[r2SCAN meta-GGA] Ca1 O6 Sc2 Zr1 (R3) (remark: signs depend on the cell's orientation): second-harmonic generation coefficient d11 = 2.24 pm/V, second-harmonic generation coefficient d33 = -2.06 pm/V, second-harmonic generation coefficient d31 = 1.00 pm/V, second-harmonic generation coefficient d22 = 0.64 pm/V
[r2SCAN meta-GGA] Ba2In2O5 (Ima2) (remark: signs depend on the cell's orientation): second-harmonic generation coefficient d31 = -2.12 pm/V, second-harmonic generation coefficient d33 = -0.75 pm/V, second-harmonic generation coefficient d32 = -0.47 pm/V
[r2SCAN meta-GGA] B2 O5 Sr1 Zn1 (C2) (remark: signs depend on the cell's orientation): second-harmonic generation coefficient d16 = 1.41 pm/V, second-harmonic generation coefficient d22 = -1.09 pm/V, second-harmonic generation coefficient d14 = -1.07 pm/V, second-harmonic generation coefficient d23 = 0.69 pm/V
[r2SCAN meta-GGA] Ag1 La3 S7 Sn1 (P63) (remark: signs depend on the cell's orientation): second-harmonic generation coefficient d31 = 6.27 pm/V, second-harmonic generation coefficient d33 = -3.79 pm/V
[r2SCAN meta-GGA] F3 P1 S4 Sn3 (R3) (remark: signs depend on the cell's orientation): second-harmonic generation coefficient d31 = 10.8 pm/V, second-harmonic generation coefficient d33 = -8.38 pm/V, second-harmonic generation coefficient d11 = -0.85 pm/V, second-harmonic generation coefficient d22 = -0.53 pm/V
[r2SCAN meta-GGA] Y2Cu2O2TeSe (P4mm) (remark: signs depend on the cell's orientation): second-harmonic generation coefficient d33 = -3.78 pm/V, second-harmonic generation coefficient d31 = 1.15 pm/V
[r2SCAN meta-GGA] Co1 O4 Sr1 Y1 (I4mm) (remark: signs depend on the cell's orientation): second-harmonic generation coefficient d31 = -14.7 pm/V, second-harmonic generation coefficient d33 = -5.04 pm/V